Within r2SCAN meta-GGA, Sr5In2 (Ibam) is found to have a quasi-static Q_LSPR (−ε_1/ε_2) at 633 nm of 0.36, a solar absorptivity of the opaque material of 44 %, a visible light transmittance of a 10 nm film of 33 %, a hyperbolic window width of 0.00 eV and an average interband ε₂ between 800 and 2500 nm of 28.